Simulation summary

| compound | symmetry | system | theory | remark | result |
|---|---|---|---|---|---|
| cubic BN (110) covered by hexagonal Na3Sb (10-11) | - | - | r²SCAN+rVV10 with HSE06 band edges | - | hole barrier from Na3Sb into BN 3.53 eV; electron barrier from BN into Na3Sb -1.38 eV |
| a-Si0.94Y0.06O1.09N0.587 | - | - | r²SCAN+rVV10 | a learned potential made the glass | mass density 2.81 g/cm^3 |
| Ca4B6O13 | I-43m | - | r²SCAN+U, scaled to measurement | - | Mn²⁺ luminescence energy from r2SCAN+U 2.44 eV |
| K2MgTe2 | Cmc21 | - | r²SCAN+rVV10 | - | calculated bandgap 2.41 eV |
| CaS3O10 | P21/c | holes | r²SCAN + SOC | The holes are so heavy that they may hop rather than move in bands, which the calculation assumes | thermopower at 300 K for a doping level of 1e+18 cm⁻³ 714 μV/K; thermopower at 300 K for a doping level of 1e+19 cm⁻³ 515 μV/K; thermopower at 300 K for a doping level of 1e+20 cm⁻³ 316 μV/K; thermopower at 300 K for a doping level of 1e+21 cm⁻³ 117 μV/K |
| zincblende Si0.5Ge0.5 | - | v_Si–v_Si center, long-range-ordered alloy | r²SCAN | v_Si–v_Si(+1) can rearrange into a lower defect; v_Si–v_Si(0) can rearrange into a lower defect; v_Si–v_Si can rearrange into a lower defect | E(+/0) - E_VBM -0.02 eV |
| VW | Cmmm | on the lattice of TaW | SCAN | - | mean density of states in a window of roughly ±0.2 eV centred on EF 1.127 states/eV per atom; ⟨vF⟩ 4.127 10⁵ m/s |
| Al13Os4 | C2/m | - | r²SCAN | - | shortest Os–Al distance 2.46 Å; shortest Al–Al bond length 2.58 Å |